First-principles data

According to r2SCAN, YBi3O6 (R-3) has a mean atomic volume of 17 Å^3/atom.